Within r2SCAN with HSE06 band edges, a Be vacancy defect in BeAs2 (beryllium arsenide) (C2/c) (8f (0.08, 0.19, 0.08), growth conditions giving the lowest defect formation energy) (remark: further charges may be stable) is found to have a midgap formation energy of 1.76 eV.

C16H4Br4N4 (P-1) (+1.2% biaxial strain parallel to (100)) was studied in r2SCAN+D3(BJ) (remark: doubtful), where its effective mass of electrons equals 2.70 m0.

Ca3VO4 (calcium vanadium oxide) (I4/mmm) (temperature: 300) was studied in r2SCAN+U, where its proportion of heat-carrying phonon scattering due to four-phonon processes at T = 300 K in r2SCAN+U equals 12 % and its thermal-conductivity-weighted median phonon mean free path Λ50 at 300 K (Boltzmann transport, r2SCAN with Hubbard U) equals 174.9 nm.

intermetallic Sc5Co4Rh (P4/mmm) was studied in DFT (r2SCAN), where its shear modulus G equals 67.0 GPa, its modulus of elasticity in tension equals 167 GPa, its Poisson ratio (ν) equals 0.24, its mass density equals 5.96 g/cm^3, its bulk modulus equals 109 GPa and its universal anisotropy index A^U equals 0.11.